1. monoclinic Cs2TeO2F4 in C2/m: r²SCAN cell volume (Z = 2) 348.7 Å³
2. triclinic Gd2NBr3 in P-1: r²SCAN+rVV10 cell volume 632.6 Å³, number of atoms in the cell 24, volume per atom 26.36 Å³
3. orthorhombic Cs2RbMnO4 in Imm2: MACE-MPA-0 (machine-learned potential) cell volume 381.2 Å³, number of formula units Z 2
4. trigonal ordered Sn0.125Ge0.875 in P3m1: optB86b-vdW cell volume (8 atoms) 202.6 Å³
5. FeSbSe in P21/c: GGA-PBEsol cell volume (Z = 4) 209.5 Å³
6. tetragonal RbCuGe2 in P4_2/mmc: rSCAN cell volume 353.3 Å³, number of atoms in the cell 8
7. trigonal FeNiTe2 in P-3m1: MACE-MPA-0 (machine-learned potential) cell volume 74.74 Å³, number of atoms in the cell 4
8. rhombohedral TlSeO4 in R32: r²SCAN cell volume (hexagonal axes, 36 atoms) 583.2 Å³, volume per atom 16.20 Å³
9. orthorhombic Sc2HfIr3 in Cmmm: r²SCAN cell volume 203.5 Å³, number of formula units Z 2
10. tetragonal Sr2RuFeO6 in P4/mmm: MACE-MPA-0 (machine-learned potential) cell volume 125.3 Å³, number of formula units Z 1
11. tetragonal Ti4VFe5 in P4/mmm: GGA-PBEsol cell volume (Z = 1) 121.9 Å³, volume per atom 12.19 Å³
12. cubic MgSc7S8 in Fm-3m: r²SCAN cell volume 1131 Å³, number of formula units Z 4
13. rhombohedral Ga4AlN2P3 in R3m: PET-OMAD-S (machine-learned potential) cell volume (hexagonal axes) 492.1 Å³, number of formula units Z 3
14. hexagonal Cs2YAsSe in P-6m2: PET-OMat-S (machine-learned potential) (remark: doubtful: it relaxed to a cell whose proportions differ from the given one's by over 8%) cell volume (Z = 1) 246.6 Å³
15. tetragonal TaW4Cr in P4/mmm: r²SCAN cell volume (6 atoms) 93.00 Å³
16. Ag3ClI2 in Imm2: GGA-PBEsol cell volume (12 atoms) 367.3 Å³
17. β-oxygen: HSE06+D3 cell volume (hexagonal axes) 114.1 Å³, number of atoms in the cell 6, volume per atom 19.02 Å³
18. trigonal SrCd2Sb2 in P-3m1: vdW-DF-cx cell volume 148.8 Å³, number of atoms in the cell 5
19. trigonal LaGa2N3 in P-3m1: GGA-PBEsol cell volume 72.11 Å³, number of atoms in the cell 6
20. tetragonal MgZrCu in P4/nmm: r²SCAN+SOC cell volume 111.8 Å³, number of formula units Z 2
21. half-Heusler NaCdAs: GGA-PBEsol cell volume 276.2 Å³, number of formula units Z 4
22. orthorhombic Ag2HgSiO4 in Pmn2_1: GGA-PBEsol cell volume (Z = 2) 224.1 Å³, volume per atom 14.01 Å³
23. Sc2GaN3 in I4/mmm: SevenNet-0 (machine-learned potential) cell volume (Z = 2) 131.1 Å³, volume per atom 10.92 Å³
24. cubic Ce3Pd3Bi4 in I-43d: HSE cell volume 1044 Å³, number of formula units Z 4